{"formula": "Al2Ni2Y", "sg": "I4/mmm", "xc": "DFT-r2SCAN", "imaginary part of the interband dielectric function at 0.5 eV": 52, "imaginary part of the interband dielectric function at 0.75 eV": 32, "imaginary part of the interband dielectric function at 1 eV": 28, "imaginary part of the interband dielectric function at 1.25 eV": 21, "imaginary part of the interband dielectric function at 1.5 eV": 14, "imaginary part of the interband dielectric function at 2 eV": 10}
{"formula": "SnGaSc4N2", "sg": "P-6m2", "xc": "DFT-r2SCAN", "imaginary part of the interband dielectric function at 0.5 eV": 35, "imaginary part of the interband dielectric function at 0.75 eV": 27, "imaginary part of the interband dielectric function at 1 eV": 27, "imaginary part of the interband dielectric function at 1.25 eV": 31, "imaginary part of the interband dielectric function at 1.5 eV": 18, "imaginary part of the interband dielectric function at 2 eV": 14}
{"formula": "indium", "sg": "P6_3/mmc", "xc": "DFT-r2SCAN", "imaginary part of the interband dielectric function at 0.5 eV": 184, "imaginary part of the interband dielectric function at 0.75 eV": 102, "imaginary part of the interband dielectric function at 1 eV": 80, "imaginary part of the interband dielectric function at 1.25 eV": 42, "imaginary part of the interband dielectric function at 1.5 eV": 27, "imaginary part of the interband dielectric function at 2 eV": 11}
{"formula": "SnAg4Y3S8", "sg": "R-3m", "xc": "DFT-r2SCAN", "imaginary part of the interband dielectric function at 3 eV": 3.5, "imaginary part of the interband dielectric function at 5 eV": 9.6}
{"formula": "Zn3PdCa2", "sg": "R-3m", "xc": "DFT-r2SCAN", "imaginary part of the interband dielectric function at 3 eV": 4.8, "imaginary part of the interband dielectric function at 5 eV": 5.1}
{"formula": "Pt4LaCa3", "sg": "P4/mmm", "xc": "DFT-r2SCAN", "imaginary part of the interband dielectric function at 3 eV": 7.9, "imaginary part of the interband dielectric function at 5 eV": 7.1}
{"formula": "antiperovskite AlCe3C", "xc": "DFT-r2SCAN", "imaginary part of the interband dielectric function at 3 eV": 12, "imaginary part of the interband dielectric function at 5 eV": 8.8}
{"formula": "Au5Pd2Ca4", "sg": "P2/m", "xc": "DFT-r2SCAN", "imaginary part of the interband dielectric function at 0.5 eV": 50, "imaginary part of the interband dielectric function at 0.75 eV": 37, "imaginary part of the interband dielectric function at 1 eV": 17, "imaginary part of the interband dielectric function at 1.25 eV": 15, "imaginary part of the interband dielectric function at 1.5 eV": 14, "imaginary part of the interband dielectric function at 2 eV": 10}
{"formula": "Hf3Ru2Pt", "sg": "P4/mmm", "xc": "DFT-r2SCAN", "imaginary part of the interband dielectric function at 0.5 eV": 57, "imaginary part of the interband dielectric function at 0.75 eV": 36, "imaginary part of the interband dielectric function at 1 eV": 25, "imaginary part of the interband dielectric function at 1.25 eV": 24, "imaginary part of the interband dielectric function at 1.5 eV": 18, "imaginary part of the interband dielectric function at 2 eV": 15}
{"formula": "Ag2NaCl4", "sg": "Imma", "xc": "r2SCAN+rVV10", "imaginary part of the interband dielectric function at 0.5 eV": 8.8, "imaginary part of the interband dielectric function at 0.75 eV": 6.8, "imaginary part of the interband dielectric function at 1 eV": 2.2, "imaginary part of the interband dielectric function at 1.25 eV": 2.0, "imaginary part of the interband dielectric function at 1.5 eV": 2.1, "imaginary part of the interband dielectric function at 2 eV": 1.0}
{"formula": "Al16Ir7Ca6", "sg": "Fm-3m", "xc": "DFT-r2SCAN", "imaginary part of the interband dielectric function at 0.5 eV": 106, "imaginary part of the interband dielectric function at 0.75 eV": 37, "imaginary part of the interband dielectric function at 1 eV": 27, "imaginary part of the interband dielectric function at 1.25 eV": 22, "imaginary part of the interband dielectric function at 1.5 eV": 24, "imaginary part of the interband dielectric function at 2 eV": 15}
{"formula": "TiMnCo2", "sg": "P4/mmm", "xc": "DFT-r2SCAN", "imaginary part of the interband dielectric function at 3 eV": 25, "imaginary part of the interband dielectric function at 5 eV": 8.0}